Calculated properties

Calculations on the Mössbauer hyperfine parameters of 121Sb in orthorhombic Bi<sub>2</sub>La<sub>3</sub>Sb (Immm) with r2SCAN+rVV10 yield a Sb isomer shift relative to InSb of 1.08 mm/s, a Sb quadrupole coupling constant of -0.29 mm/s, an electric field gradient V<sub>zz</sub> at Sb of 0.66 ×10²¹ V/m² and a (V<sub>xx</sub> − V<sub>yy</sub>)/V<sub>zz</sub> at the Sb site of 0.43. Calculations on the Mössbauer hyperfine parameters of 121Sb in rhombohedral Pd<sub>3</sub>SbO<sub>8</sub> (R-3m) with DFT-r2SCAN yield a Sb isomer shift relative to InSb of 5.93 mm/s, a Sb quadrupole coupling constant of 4.75 mm/s, an electric field gradient V<sub>zz</sub> at Sb of -10.8 ×10²¹ V/m² and a (V<sub>xx</sub> − V<sub>yy</sub>)/V<sub>zz</sub> at the Sb site of 0.00. With DFT-r2SCAN, we obtain for the 121Sb Mössbauer spectrum of Ba4MgSbO8 (Cmmm) a Sb isomer shift relative to InSb of 7.99 mm/s. With r2SCAN+rVV10, we obtain for the Mössbauer hyperfine parameters of 121Sb in monoclinic NaRb<sub>2</sub>SbCl<sub>6</sub> (P2<sub>1</sub>/c) a Sb isomer shift relative to InSb of -10.92 mm/s, a Sb quadrupole coupling constant of 0.23 mm/s, an electric field gradient V<sub>zz</sub> at Sb of -0.52 ×10²¹ V/m² and a (V<sub>xx</sub> − V<sub>yy</sub>)/V<sub>zz</sub> at the Sb site of 0.71. With DFT-r2SCAN, we obtain for the 121Sb Mössbauer spectrum of Sb2O5 (C2/c) a Sb isomer shift relative to InSb of 8.25 mm/s, a Sb quadrupole coupling constant of 3.06 mm/s, an electric field gradient V<sub>zz</sub> at Sb of -6.97 ×10²¹ V/m² and a (V<sub>xx</sub> − V<sub>yy</sub>)/V<sub>zz</sub> at the Sb site of 0.83. With DFT-r2SCAN, we obtain for the Mössbauer hyperfine parameters of 121Sb in orthorhombic RhSb (Pnma) a Sb isomer shift relative to InSb of 0.92 mm/s, a Sb quadrupole coupling constant of -5.88 mm/s, an electric field gradient V<sub>zz</sub> at Sb of 13.4 ×10²¹ V/m² and a (V<sub>xx</sub> − V<sub>yy</sub>)/V<sub>zz</sub> at the Sb site of 0.73. Calculations on the Mössbauer hyperfine parameters of 121Sb in rhombohedral Sr<sub>2</sub>SbI (R-3m) with r2SCAN+rVV10 yield a Sb isomer shift relative to InSb of 1.54 mm/s, a Sb quadrupole coupling constant of -2.51 mm/s, an electric field gradient V<sub>zz</sub> at Sb of 5.72 ×10²¹ V/m² and a (V<sub>xx</sub> − V<sub>yy</sub>)/V<sub>zz</sub> at the Sb site of 0.00. Calculations on the Mössbauer hyperfine parameters of 121Sb in tetragonal BiBa<sub>2</sub>Sb<sub>2</sub> (P4/mbm) with r2SCAN+rVV10 yield a Sb isomer shift relative to InSb of -0.81 mm/s, a Sb quadrupole coupling constant of 16.44 mm/s, an electric field gradient V<sub>zz</sub> at Sb of -37.5 ×10²¹ V/m² and a (V<sub>xx</sub> − V<sub>yy</sub>)/V<sub>zz</sub> at the Sb site of 0.45. With DFT-r2SCAN, we obtain for the 121Sb Mössbauer spectrum of La2CrSbO7 (Imma) a Sb isomer shift relative to InSb of 7.64 mm/s, a Sb quadrupole coupling constant of -5.09 mm/s, an electric field gradient V<sub>zz</sub> at Sb of 11.6 ×10²¹ V/m² and a (V<sub>xx</sub> − V<sub>yy</sub>)/V<sub>zz</sub> at the Sb site of 0.19. Calculations on the Mössbauer hyperfine parameters of 121Sb in tetragonal YSbS (I4/mmm) with DFT-r2SCAN yield a Sb isomer shift relative to InSb of -0.99 mm/s, a Sb quadrupole coupling constant of 15.15 mm/s, an electric field gradient V<sub>zz</sub> at Sb of -34.6 ×10²¹ V/m² and a (V<sub>xx</sub> − V<sub>yy</sub>)/V<sub>zz</sub> at the Sb site of 0.05.